r²SCAN+rVV10 shifted to the HSE06 gap run on monoclinic C15H12O4 (No. 4) finished: n∞ = 1.86, ε_inf = 3.44, real refractive index (589 nm) = 1.96, Δn (long-wavelength limit) = 0.167, Δn at 589 nm = 0.179, Abbe coefficient = 7.3
r²SCAN+rVV10 shifted to the HSE06 gap run on orthorhombic BaLaAuTe3 (No. 62) finished: n∞ = 2.94, ε_inf = 8.66, real refractive index (589 nm) = 3.55, Δn (long-wavelength limit) = 0.048, Δn at 589 nm = 0.073, direct absorption edge (α = 1 μm⁻¹) = 1.89 eV
r²SCAN+U shifted to the HSE06 gap run on triclinic CuNi2Ti3(PO4)6 (No. 1) finished: n∞ = 1.76, ε_inf = 3.12, real refractive index (589 nm) = 1.79, Δn (long-wavelength limit) = 0.021, Δn at 589 nm = 0.021, Abbe coefficient = 38
r²SCAN shifted to the HSE06 gap run on CaPb2As2O6 (C2/m) finished: n∞ = 2.23, ε_inf = 4.97, real refractive index (589 nm) = 2.34, Δn (long-wavelength limit) = 0.168, Δn at 589 nm = 0.220, Abbe coefficient = 13
r²SCAN shifted to the HSE06 gap run on orthorhombic RaAlH5 (No. 33) finished: n∞ = 2.01, ε_inf = 4.04, real refractive index (589 nm) = 2.07, Δn (long-wavelength limit) = 0.018, Δn at 589 nm = 0.019, Abbe coefficient = 22
r²SCAN+rVV10 shifted to the HSE06 gap run on triclinic C2H8NNaO6P2 (No. 2) finished: n∞ = 1.58, ε_inf = 2.51, real refractive index (589 nm) = 1.60, Δn (long-wavelength limit) = 0.041, Δn at 589 nm = 0.041, Abbe coefficient = 72
r²SCAN shifted to the HSE06 gap run on orthorhombic Ca3Zr2O7 (No. 63) finished: n∞ = 1.94, ε_inf = 3.76, real refractive index (589 nm) = 1.98, Δn (long-wavelength limit) = 0.051, Δn at 589 nm = 0.055, Abbe coefficient = 38
r²SCAN shifted to the HSE06 gap run on orthorhombic Ca2ZnAsP (No. 36) finished: n∞ = 2.95, ε_inf = 8.69, real refractive index (589 nm) = 3.48, Δn (long-wavelength limit) = 0.030, Δn at 589 nm = 0.114, direct absorption edge (α = 1 μm⁻¹) = 1.93 eV
r²SCAN shifted to the HSE06 gap run on monoclinic Na2MnCr2Se6 (No. 12) finished: n∞ = 3.33, ε_inf = 11.1, real refractive index (589 nm) = 3.28, Δn (long-wavelength limit) = 0.734, Δn at 589 nm = 0.576, direct absorption edge (α = 1 μm⁻¹) = 0.70 eV
r²SCAN+rVV10 shifted to the HSE06 gap run on orthorhombic Ba2InAsTe5 (No. 36) finished: n∞ = 3.20, ε_inf = 10.3, real refractive index (589 nm) = 4.46, Δn (long-wavelength limit) = 0.560, Δn at 589 nm = 1.855, direct absorption edge (α = 1 μm⁻¹) = 1.68 eV
r²SCAN+U shifted to the HSE06 gap run on monoclinic Gd3Fe4AmO12 (No. 6) finished: n∞ = 2.13, ε_inf = 4.53, real refractive index (589 nm) = 2.18, Δn (long-wavelength limit) = 0.029, Δn at 589 nm = 0.035, Abbe coefficient = 29
r²SCAN+rVV10 shifted to the HSE06 gap run on triclinic C10H12I2N2 (No. 2) finished: n∞ = 1.91, ε_inf = 3.64, real refractive index (589 nm) = 1.98, Δn (long-wavelength limit) = 0.311, Δn at 589 nm = 0.368, Abbe coefficient = 16
r²SCAN+rVV10 shifted to the HSE06 gap run on C9H6O (P212121) finished: n∞ = 1.91, ε_inf = 3.65, real refractive index (589 nm) = 2.02, Δn (long-wavelength limit) = 0.794, Δn at 589 nm = 0.982, direct absorption edge (α = 1 μm⁻¹) = 3.42 eV
r²SCAN+rVV10 shifted to the HSE06 gap run on cubic Fr2PoBr6 (No. 225) finished: n∞ = 2.11, ε_inf = 4.47, real refractive index (589 nm) = 2.24, Abbe coefficient = 11, direct absorption edge (α = 1 μm⁻¹) = 3.47 eV, calculated absorption onset energy minus bandgap = 0.27 eV
r²SCAN+rVV10 shifted to the HSE06 gap run on trigonal CsSrIrCl6 (No. 149) finished: n∞ = 1.70, ε_inf = 2.89, real refractive index (589 nm) = 1.73, Δn (long-wavelength limit) = 0.001, Δn at 589 nm = 0.002, Abbe coefficient = 33
r²SCAN shifted to the HSE06 gap run on La3CuO6 (Cmc21) finished: n∞ = 2.11, ε_inf = 4.44, real refractive index (589 nm) = 2.30, Δn (long-wavelength limit) = 0.096, Δn at 589 nm = 0.191, direct absorption edge (α = 1 μm⁻¹) = 2.24 eV
r²SCAN+U shifted to the HSE06 gap run on monoclinic NaLi2Fe(CO3)(PO4) (No. 4) finished: n∞ = 1.63, ε_inf = 2.65, real refractive index (589 nm) = 1.64, Δn (long-wavelength limit) = 0.080, Δn at 589 nm = 0.083, Abbe coefficient = 58
r²SCAN shifted to the HSE06 gap run on orthorhombic Y4GaSbS9 (No. 41) finished: n∞ = 2.64, ε_inf = 6.95, real refractive index (589 nm) = 2.82, Δn (long-wavelength limit) = 0.123, Δn at 589 nm = 0.163, Abbe coefficient = 11
r²SCAN+U+rVV10 shifted to the HSE06 gap run on Cs2NaWCl6 (Fm-3m) finished: n∞ = 1.83, ε_inf = 3.33, real refractive index (589 nm) = 1.86, Abbe coefficient = 30, direct absorption edge (α = 1 μm⁻¹) = 3.93 eV, calculated absorption onset energy minus bandgap = 0.78 eV
r²SCAN+rVV10 shifted to the HSE06 gap run on K3AgNp2S6 (C2/m) finished: n∞ = 2.30, ε_inf = 5.30, real refractive index (589 nm) = 2.71, Δn (long-wavelength limit) = 0.259, Δn at 589 nm = 0.867, direct absorption edge (α = 1 μm⁻¹) = 2.15 eV
r²SCAN shifted to the HSE06 gap run on orthorhombic Sr2NbO3N (No. 63) finished: n∞ = 2.33, ε_inf = 5.45, real refractive index (589 nm) = 2.32, Δn (long-wavelength limit) = 0.414, Δn at 589 nm = 0.244, direct absorption edge (α = 1 μm⁻¹) = 1.52 eV
r²SCAN shifted to the HSE06 gap run on NaBa2AmO6 (Fm-3m) finished: n∞ = 2.01, ε_inf = 4.03, real refractive index (589 nm) = 2.06, Abbe coefficient = 29, direct absorption edge (α = 1 μm⁻¹) = 4.52 eV, calculated absorption onset energy minus bandgap = 0.74 eV
r²SCAN+rVV10 shifted to the HSE06 gap run on monoclinic Pt2SnS6 (No. 12) finished: n∞ = 3.14, ε_inf = 9.85, real refractive index (589 nm) = 3.71, Δn (long-wavelength limit) = 0.462, Δn at 589 nm = 0.662, direct absorption edge (α = 1 μm⁻¹) = 2.26 eV
r²SCAN shifted to the HSE06 gap run on orthorhombic BaTeO4 (No. 60) finished: n∞ = 1.77, ε_inf = 3.15, real refractive index (589 nm) = 1.80, Δn (long-wavelength limit) = 0.026, Δn at 589 nm = 0.029, Abbe coefficient = 41
r²SCAN+rVV10 shifted to the HSE06 gap run on monoclinic K2HgSiS4 (No. 5) finished: n∞ = 2.12, ε_inf = 4.50, real refractive index (589 nm) = 2.21, Δn (long-wavelength limit) = 0.246, Δn at 589 nm = 0.276, Abbe coefficient = 18
r²SCAN+rVV10 shifted to the HSE06 gap run on GdTeBr (Pmmn) finished: n∞ = 2.43, ε_inf = 5.89, real refractive index (589 nm) = 2.71, Δn (long-wavelength limit) = 0.328, Δn at 589 nm = 0.554, direct absorption edge (α = 1 μm⁻¹) = 2.44 eV
r²SCAN+rVV10 shifted to the HSE06 gap run on C8H10Br2MnN4O2 (C2/c) finished: n∞ = 1.80, ε_inf = 3.24, real refractive index (589 nm) = 1.86, Δn (long-wavelength limit) = 0.125, Δn at 589 nm = 0.130, Abbe coefficient = 14
r²SCAN shifted to the HSE06 gap run on NaBrO3 (P213) finished: n∞ = 1.73, ε_inf = 3.00, real refractive index (589 nm) = 1.76, Abbe coefficient = 37, direct absorption edge (α = 1 μm⁻¹) = 6.35 eV, calculated absorption onset energy minus bandgap = 0.00 eV; vs experimental value: refractive index 1.6168 (cubic, at 589 nm)
r²SCAN+U shifted to the HSE06 gap run on tetragonal ZnFeGeO4 (No. 91) finished: n∞ = 2.00, ε_inf = 4.01, real refractive index (589 nm) = 2.06, Δn (long-wavelength limit) = 0.000, Δn at 589 nm = 0.001, direct absorption edge (α = 1 μm⁻¹) = 3.20 eV
r²SCAN+U+rVV10 shifted to the HSE06 gap run on monoclinic SrIn2TiF8 (No. 10) finished: n∞ = 1.90, ε_inf = 3.60, real refractive index (589 nm) = 2.09, Δn (long-wavelength limit) = 0.161, Δn at 589 nm = 0.309, direct absorption edge (α = 1 μm⁻¹) = 2.28 eV
r²SCAN+rVV10 shifted to the HSE06 gap run on triclinic SiAsS (No. 2) finished: n∞ = 2.65, ε_inf = 7.04, real refractive index (589 nm) = 2.87, Δn (long-wavelength limit) = 0.319, Δn at 589 nm = 0.462, direct absorption edge (α = 1 μm⁻¹) = 2.55 eV
r²SCAN+U+rVV10 shifted to the HSE06 gap run on MnAl2I6Br2 (C2/m) finished: n∞ = 1.97, ε_inf = 3.88, real refractive index (589 nm) = 2.03, Δn (long-wavelength limit) = 0.064, Δn at 589 nm = 0.071, Abbe coefficient = 22